1. Ta3GeSi5 (C2): r²SCAN average volume per atom 15 A^3/atom